First-principles data

Sn₅S₂SeTe₂ (I4mm) / evGW0@r2SCAN (remark: doubtful) / lowest photon energy hν with α ≥ 10 μm⁻¹ 0.568 eV
In₂Al₅P₆As (R3m) / r²SCAN / lowest photon energy hν with α ≥ 10 μm⁻¹ 3.200 eV / power reflection coefficient at 589 nm 27.10 % / refractive index at a wavelength of 589 nm 3.171 / optical extinction coefficient at a wavelength of 589 nm 0.000 / refractive index at a wavelength of 193 nm 1.586 / optical extinction coefficient at a wavelength of 193 nm 2.837
Cu₂MnGeS₄ (I-42m), biaxially strained by -1% in the (001) plane / r²SCAN / lowest photon energy hν with α ≥ 10 μm⁻¹ 2.016 eV / power reflection coefficient at 589 nm 29.59 % / refractive index at a wavelength of 589 nm 3.285 / optical extinction coefficient at a wavelength of 589 nm 0.548 / refractive index at a wavelength of 193 nm 2.232 / optical extinction coefficient at a wavelength of 193 nm 1.577
CsKGe₂Sb₂ (P3m1) / HSE06 / lowest photon energy hν with α ≥ 10 μm⁻¹ 1.741 eV / power reflection coefficient at 589 nm 36.85 % / refractive index at a wavelength of 589 nm 3.777 / optical extinction coefficient at a wavelength of 589 nm 1.052 / refractive index at a wavelength of 193 nm 0.900 / optical extinction coefficient at a wavelength of 193 nm 1.820
GaNbF₈ (Cmmm) / HSE06+D3 / lowest photon energy hν with α ≥ 10 μm⁻¹ 7.648 eV / power reflection coefficient at 589 nm 4.346 % / refractive index at a wavelength of 589 nm 1.527 / optical extinction coefficient at a wavelength of 589 nm 0.000 / refractive index at a wavelength of 193 nm 1.816 / optical extinction coefficient at a wavelength of 193 nm 0.053
ScAgS2O8 (C2/m) / TPSS / lowest photon energy hν with α ≥ 10 μm⁻¹ 5.071 eV / power reflection coefficient at 589 nm 8.036 % / refractive index at a wavelength of 589 nm 1.791 / optical extinction coefficient at a wavelength of 589 nm 0.000 / refractive index at a wavelength of 193 nm 1.820 / optical extinction coefficient at a wavelength of 193 nm 0.267
LuAlB2O6 (R-3) / r²SCAN / lowest photon energy hν with α ≥ 10 μm⁻¹ 7.040 eV / power reflection coefficient at 589 nm 8.170 % / refractive index at a wavelength of 589 nm 1.800 / optical extinction coefficient at a wavelength of 589 nm 0.000 / refractive index at a wavelength of 193 nm 2.164 / optical extinction coefficient at a wavelength of 193 nm 0.005
Ba₂MgSe₃ (Immm) / LAK / lowest photon energy hν with α ≥ 10 μm⁻¹ 3.221 eV / power reflection coefficient at 589 nm 17.62 % / refractive index at a wavelength of 589 nm 2.447 / optical extinction coefficient at a wavelength of 589 nm 0.000 / refractive index at a wavelength of 193 nm 2.199 / optical extinction coefficient at a wavelength of 193 nm 1.840
pyrite-type GeN₂ / TASK / lowest photon energy hν with α ≥ 10 μm⁻¹ 4.677 eV / power reflection coefficient at 589 nm 17.90 % / refractive index at a wavelength of 589 nm 2.467 / optical extinction coefficient at a wavelength of 589 nm 0.000 / refractive index at a wavelength of 193 nm 3.304 / optical extinction coefficient at a wavelength of 193 nm 0.598
Sc₃O₄At (P4/mmm) / PBEsol / lowest photon energy hν with α ≥ 10 μm⁻¹ 2.580 eV / power reflection coefficient at 589 nm 24.33 % / refractive index at a wavelength of 589 nm 2.947 / optical extinction coefficient at a wavelength of 589 nm 0.014 / refractive index at a wavelength of 193 nm 2.486 / optical extinction coefficient at a wavelength of 193 nm 1.692
Hf₂N₂Se (P6₃/mmc) / HSE06 / lowest photon energy hν with α ≥ 10 μm⁻¹ 3.661 eV / power reflection coefficient at 589 nm 23.83 % / refractive index at a wavelength of 589 nm 2.907 / optical extinction coefficient at a wavelength of 589 nm 0.000 / refractive index at a wavelength of 193 nm 2.668 / optical extinction coefficient at a wavelength of 193 nm 1.975
lead orthogermanate (I4/mmm), cell parameters taken from Ca₂GeO₄ / r²SCAN / lowest photon energy hν with α ≥ 10 μm⁻¹ 2.808 eV / power reflection coefficient at 589 nm 21.46 % / refractive index at a wavelength of 589 nm 2.726 / optical extinction coefficient at a wavelength of 589 nm 0.000 / refractive index at a wavelength of 193 nm 2.783 / optical extinction coefficient at a wavelength of 193 nm 1.589
As₄Se₂S₃ (C2/c) / MGGAC / lowest photon energy hν with α ≥ 10 μm⁻¹ 2.220 eV / power reflection coefficient at 589 nm 30.61 % / refractive index at a wavelength of 589 nm 3.451 / refractive index at a wavelength of 193 nm 2.040 / optical extinction coefficient at a wavelength of 193 nm 1.748
cubic perovskite rubidium cadmium fluoride / GW (G0W0 from r2SCAN) / lowest photon energy hν with α ≥ 10 μm⁻¹ 8.345 eV / power reflection coefficient at 589 nm 3.168 % / refractive index at a wavelength of 589 nm 1.433 / optical extinction coefficient at a wavelength of 589 nm 0.000 / refractive index at a wavelength of 193 nm 1.522 / optical extinction coefficient at a wavelength of 193 nm 0.000
MgCd3SeTe3 (P3m1), -1.2% biaxial strain in the (0001) plane / HSEsol / lowest photon energy hν with α ≥ 10 μm⁻¹ 2.955 eV / power reflection coefficient at 589 nm 21.66 % / refractive index at a wavelength of 589 nm 2.735 / optical extinction coefficient at a wavelength of 589 nm 0.117 / refractive index at a wavelength of 193 nm 1.801 / optical extinction coefficient at a wavelength of 193 nm 2.167
bismuth sulfide (P-42₁c) / PBEsol / lowest photon energy hν with α ≥ 10 μm⁻¹ 1.774 eV / power reflection coefficient at 589 nm 49.01 % / refractive index at a wavelength of 589 nm 4.867 / optical extinction coefficient at a wavelength of 589 nm 1.938 / refractive index at a wavelength of 193 nm 0.990 / optical extinction coefficient at a wavelength of 193 nm 1.766